Simulation summary

r²SCAN gives Ni2RhInB (space group P4/mmm) a mean Bader basin volume (Ni) of 11.8 Å³, a mean Bader basin volume (Rh) of 16.1 Å³, a mean Bader basin volume (In) of 15.6 Å³ and a mean Bader basin volume (B) of 7.0 Å³.
r²SCAN predicts that the (0001) surface of B4Ir3Zr (space group P63/m, No. 176) (top layer B, then ZrIr3B3) has a work function of 4.8 eV.
r²SCAN predicts that EuPS3 (space group P21/c, No. 14) has a net magnetic moment of 1.4 μB/atom.
r²SCAN predicts that Hf2BSb (space group P63/mmc) has a reflectance (450 nm) of 40 %, a reflectance (550 nm) of 56 %, a reflectance (633 nm) of 56 % and a reflectance (650 nm) of 56 %.
r²SCAN predicts that Nb2PtSi2 (space group C2/m, No. 12) has a mean interband ε2 from 800 to 2500 nm of 41.
r²SCAN+SOC gives mobile holes (h⁺) in orthorhombic bismuth metasilicate (space group Cmc21, No. 36) a Seebeck coefficient at 300 K (doping 1e+18 per cm³) of 586 μV/K, a Seebeck coefficient at 300 K (doping 1e+19 per cm³) of 388 μV/K, a Seebeck coefficient at 300 K (doping 1e+20 per cm³) of 200 μV/K and a Seebeck coefficient at 300 K (doping 1e+21 per cm³) of 71 μV/K.
r²SCAN predicts that lutetium scandium oxide (space group P63/mmc, No. 194) has a mean Bader charge (Lu) of 2.23 e, a mean Bader charge (Sc) of 2.07 e and a mean Bader charge (O) of -1.43 e.
r²SCAN+rVV10 predicts that ordered BaAs0.5P0.5 (space group Cm, No. 8) has a mean phonon frequency (Ba) of 85 cm-1, a mean phonon frequency (As) of 129 cm-1 and a mean phonon frequency (P) of 199 cm-1.
SevenNet-l3i5 (machine-learned potential) predicts that the point defect Nb(Mo)⁰ (next to 8 Mo) in Mo8Nb (space group I4/mmm, No. 139) (27-atom cell, Nb-rich) has a formation energy of -0.3 eV.
r²SCAN predicts that O6TaTi2 (space group P42/mnm, No. 136) (remark: the magnetic order is undecided) has a largest atomic moment of 0.34 μB, a magnetisation of 0.12 T, a size of the spin polarisation at Fermi level of 100 % and a lead of parallel spins over the best other order of 2 meV per magnetic atom.
SCAN+rVV10 predicts that CH7N7O4 (space group Pc, No. 7) (at 4.5 GPa) has a calculated smallest direct gap of 1.871 eV.
r²SCAN+rVV10 predicts that BaCoGe (space group Cmme, No. 67) has a volume of 28 Å³/atom.
r²SCAN+rVV10 predicts that GaAs(110) deposited on MgMoN2(10-12) has a work of separation of 1.09 J/m², a shortest distance across of 1.87 Å and an interface dipole of 0.0671 eV.
r²SCAN predicts that RhSc6Zn2 (space group Immm, No. 71) has a reflectance (450 nm) of 46 %, a reflectance (550 nm) of 58 %, a reflectance (633 nm) of 58 % and a reflectance (650 nm) of 57 %.
r²SCAN predicts that Ga5In2Mg4 (space group P2/m, No. 10) has an elastic constant (C11) of 61.3 GPa, an elastic constant (C12) of 41.2 GPa, an elastic constant (C13) of 53.9 GPa, an elastic constant (C22) of 61.7 GPa, an elastic constant (C23) of 51.4 GPa and an elastic constant (C33) of 53.3 GPa.
r²SCAN+U gives F4MnSn (space group P-1, No. 2) a mean electron effective mass of 0.67 m_e.
r²SCAN+rVV10 predicts that InSb2Te (space group P-3m1, No. 164) has a bulk modulus of 26 GPa.
r²SCAN predicts that AgAl6Ca (space group P4/mmm, No. 123) (remark: metallic, and in good metals electrons carry most of the heat) has an electronic thermal conductivity by Wiedemann Franz at 300 K of 52 W/(m K), a bulk over shear modulus of 1.82, a longitudinal sound speed of 6.23 km/s, a transverse sound speed of 3.51 km/s, a mean sound speed of 3.90 km/s, a Debye temperature of 429 K and a minimum lattice thermal conductivity of 1.0 W/(m K).
HSE06 predicts that the (010) surface of F6SrZn2 (space group C2/m, No. 12) (top layer F6SrZn2, then F6SrZn2, from the bulk band edges) has a surface electron affinity of 1.9 eV.
r²SCAN+rVV10 with HSE06 band edges gives the point defect Nb(Hf) in AgHfKSeTe2 (space group P21/m, No. 11) (in the growth that favours it most) a formation energy with Fermi level at valence band top (charge +1) of 0.69 eV, a formation energy with Fermi level at valence band top (charge 0) of 0.49 eV, a formation energy with Fermi level at valence band top (charge -1) of 1.03 eV and a formation energy with Fermi level at valence band top (charge -2) of 2.02 eV.
r²SCAN predicts that one-dimensional long-period superstructure Cu3Pd (space group P4/mmm, No. 123) has a states at the Fermi level of 0.26 per eV per atom.
rev-vdW-DF2 predicts that Ba8Bi3C6H6Te3I4F15 (space group P3) has a density of 5.25 g/cm³ and an energy above competing phases of 30 meV/atom.
In experiments on AlAu (phase not stated), the band gap is 0 eV (metallic, no gap). SCAN+rVV10 predicts that AlAu (space group P-3m1) (2 + 2 superlattice) has a calculated band gap of 0.0 eV.
r²SCAN+rVV10 gives Pd2Te3 (space group R-3m) a states at the Fermi level of 0.51 per eV per atom.